Simulation summary

Within EV93, a cadmium-for-zinc substitution in GaNiO4Zn (Imma) (1 out of 4) is found to have a DOS within ~0.4 eV of EF of 0.221 states/eV per atom, a spin polarization around the Fermi energy of 94.21 %, a total spin moment per cell of 3.996 μB and a largest local magnetic moment (spin contribution) of 0.806 μB. Within r²SCAN, B4CoTa (P6/mmm) is found to have a shear modulus of elasticity of 166 GPa, a tensile modulus of 420 GPa, a Poisson's ratio of 0.27, a calculated density of 9.68 g/cm3, a bulk modulus (K) of 286 GPa and a universal anisotropy index A^U of 0.82. LiO3Ru(001) surface (Pnma) (t_film = 10.0 Å) was studied in r²SCAN, where its DOS within ~0.2 eV of EF equals 0.467 states/eV per atom. Within r²SCAN with spin–orbit coupling, Al3B2Ru4 (P4/mmm) (remark: The undoped crystal's own electrons and holes change the coefficient by 10 μV/K or more up to 10²¹ per cm³ at 300 K, up to 10²¹ at 600 K and up to 10²¹ at 900 K, and the second set's often at heavier doping and lower temperature too. Those values hang on the overlap, and on giving electrons and holes the same relaxation time. r2SCAN can close a real gap. HSE06 gives these bands no gap) is found to have an intrinsic carrier density at 300 K of 4.2e+21 cm⁻³, an intrinsic carrier density at 600 K of 4.1e+21 cm⁻³ and an intrinsic carrier density at 900 K of 4.2e+21 cm⁻³. Within r²SCAN+rVV10 shifted to the HSE06 gap, AsCaNa (F-43m) is found to have a direct contribution to the absorption coefficient at 589 nm of 0.00 per μm and a η_max of an ideal 0.5 μm thick solar cell (direct transitions only) of 13.4 %. BiGeO6Sb (P-31c) was studied in r²SCAN (remark: without LO-TO splitting), where its ω_max(Γ) equals 702 cm^-1. C17H7BrMnNO4 (P-1) was studied in r²SCAN+rVV10, where its electron occupation of the 2p subshell per carbon atom equals 2.6, its band center ε_2p − E_VBM of occupied C states equals -5.27 eV, its electron occupation of the 2p subshell per oxygen atom equals 4.4, its band center ε_2p − E_VBM of occupied O states equals -6.46 eV, its electron occupation of the 4p subshell per bromine atom equals 5.0 and its band center ε_4p − E_VBM of occupied Br states equals -2.80 eV. I5Pu2 (C2/c) was studied in r²SCAN+U, where its magnitude of the spin contribution to the plutonium magnetic moment in the presence of SOC equals 5.17 μB and its total spin moment M_spin with spin–orbit coupling (SOC) equals 10.73 μB per formula unit. C11H9BrCl2O2 (P-1) was studied in r²SCAN+rVV10, where its average volume per atom equals 11 Å3/atom. Y5Zn (P4/mmm) was studied in SevenNet-0 (machine-learned potential) (remark: without LO-TO splitting), where its ω_max(Γ) equals 121 cm^-1. CrMnTa2 (Fm-3m) was studied in r²SCAN, where its lightness (L*) equals 79, its a* equals 1, its CIELAB yellow-blue coordinate b* equals -3 and its CIELAB chroma C* equals 3. Within r²SCAN, a neutral Mg vacancy in Mg2Ga (P-62c) (site 6g at 0.28 0 0, Mg-rich) is found to have an E_f (unrelaxed) of 1.04 eV. AlIO6Ra (P312) was studied in GGA-PBEsol, where its c13 equals 50.84 GPa, its c33 equals 134.4 GPa, its c44 equals 37.62 GPa, its polycrystalline Poisson's ratio ν (Hill average) equals 0.295, its vL (polycrystal) equals 5.170 km/s and its aggregate shear-wave velocity VS equals 2.786 km/s. Within r²SCAN, Ta6FeSn2 (P-62m) is found to have a Ta 5d projected DOS at the Fermi level (states/eV per Ta atom) of 0.70, a Fe 3d projected DOS at the Fermi level (states/eV per Fe atom) of 0.69, a Sn 5s projected DOS at the Fermi level (states/eV per Sn atom) of 0.009 and a Sn 5p projected DOS at the Fermi level (states/eV per Sn atom) of 0.055. A sheet of Ca2HgBr6 (C2/m) (1 layer) was studied in r²SCAN+D3(BJ)-ATM, where its hole conductivity effective mass (directional harmonic mean) equals 1.096 mₑ. AmCs3F8 (I4/mmm) was studied in r²SCAN, where its energy above hull (E_hull) equals 0.0 meV/atom, its cohesive energy equals 4.06 eV per atom, its calculated density equals 5.02 g/cm3 and its heat of formation with spin-orbit effects included equals -3.164 eV per atom. bismuth sulfide iodide (P2_1/m) was studied in MACE-MPA-0+D3(BJ) (machine-learned potential) (remark: doubtful: it relaxed to a cell whose proportions differ from the given one's by over 8%), where its wavenumber of the lowest-lying optical phonon at the Brillouin zone centre (negative if imaginary) equals 42.85 cm^-1. Within r²SCAN, I3K2Na (P-3m1) is found to have an average volume per atom of 41 Å3/atom. Within DFT-LDA, GeIrLiZr (F-43m) is found to have an average volume per atom of 15 Å3/atom. B1 gadolinium mononitride was studied in HSE, where its calculated single-spin-channel band gap equals 1.79 eV. La2Rb2S6U (C2/m) was studied in r²SCAN+rVV10, where its largest local spin moment inside an integration sphere equals 1.91 μB. Within r²SCAN+rVV10, N2Sr6Te3 (I4/mmm) (temp. 600 K) is found to have a phonon thermal conductivity in the a direction inside one 100 nm grain of 1.2 W/mK, a lattice thermal conductivity κL of an individual 100 nm crystallite along the b axis of 1.2 W/mK and a phonon thermal conductivity in the c direction inside one 100 nm grain of 0.55 W/mK. Ca2Au3Ga6 (P-62m) was studied in r²SCAN, where its 11 component of the elastic stiffness tensor in Voigt notation equals 127 GPa, its 12 component of the elastic stiffness tensor in Voigt notation equals 62.7 GPa, its 13 component of the elastic stiffness tensor in Voigt notation equals 53.1 GPa, its 33 component of the elastic stiffness tensor in Voigt notation equals 93.6 GPa and its 44 component of the elastic stiffness tensor in Voigt notation equals 26.9 GPa. NbPt2S4Se2 (C2/m) (3 GPa) was studied in r²SCAN+D3(BJ), where its longest center-to-vertex distance in the Pt coordination polyhedron equals 2.541 Å and its ΔV/V0 equals -6.250 %. Within r²SCAN, CGe7 (P3m1) is found to have an average volume per atom of 20 Å3/atom. H2NaO8P2V (C2/c) was studied in r²SCAN+U, where its Pugh ratio (K/G) equals 2.16, its longitudinal wave speed cL equals 6.18 km/s, its shear wave velocity equals 3.31 km/s, its average elastic wave velocity vm equals 3.70 km/s, its Debye temp. equals 491 K and its minimum phonon thermal conductivity equals 1.4 W/mK. Within r²SCAN, Ac2HfN2S2 (I4/mmm) (+3% uniaxial strain along [001], other dimensions held) is found to have a strain energy per atom of 7.708 meV/atom and an applied uniaxial stress (σ > 0 for tension) of 3.861 GPa. MgS5Sr2U (Cmc2_1) was studied in r²SCAN, where its saturation magnetic polarisation Js equals 0.11 T. Within r²SCAN+rVV10, melt-quenched amorphous Ge-S-Te-As (31 at.% S, 16 at.% Te and 13 at.% As, balance Ge) (remark: a learned potential made the glass; this method failed its lab check; its conductivities tend to be low) is found to have an Allen-Feldman thermal conductivity at 300 K of 0.185 W/mK and a thermal diffusivity coefficient at 300 K of 0.129 mm²/s. GaGeNSr2 (P2_1/m) was studied in HSE06 with spin–orbit coupling, where its electrical conductivity divided by relaxation time (undoped, third-best conducting axis, 300 K) equals 3.9e-05 ×10¹⁸ per Ω m s, its electrical conductivity divided by relaxation time (undoped, third-best conducting axis, 600 K) equals 0.014 ×10¹⁸ per Ω m s and its electrical conductivity divided by relaxation time (undoped, third-best conducting axis, 900 K) equals 0.12 ×10¹⁸ per Ω m s. Within r²SCAN, Bi4MnS7 (C2/m) is found to have a zz component of the Mn electric-field-gradient tensor in its principal axis system of -5.58 ×10²¹ V/m², an EFG asymmetry parameter η at the Mn site of 0.13, an absolute value of eQV_zz/h at the manganese nucleus of 44.6 MHz and a highest pure quadrupole resonance frequency of manganese of 13.3 MHz. Within r²SCAN, C2SiTa4 (Cmcm) is found to have an average interband ε₂ between 800 and 2500 nm of 50.